First-principles data

[r2SCAN] HfN2Ti (#12): total magnetic moment = 0.00 μB/formula unit
[PBE] cubic Laves phase Ir2Sr: net magnetic moment = 0.00 μB per formula unit
[r2SCAN+U] Cu4O4V (#63): magnetic moment = 0.00 μB per formula unit
[r2SCAN+rVV10] Br2Fe2O5Sr3 (#139): magnetic moment per formula unit = 0.00 μB
[r2SCAN] ReV2W (#131): total spin moment = 0.00 μB/formula unit
[PBEsol] Cr3Fe3Ga2 (Pmmm) (remark: doubtful; another spin order may be lower): magnetic moment = 6.98 μB per formula unit
[PBE] LaYFe2O6 (R32) (remark: another spin order may be lower): total spin moment per formula unit = 6.19 μB
[r2SCAN] Au3InRb2 (#51): magnetic moment = 0.00 μB per formula unit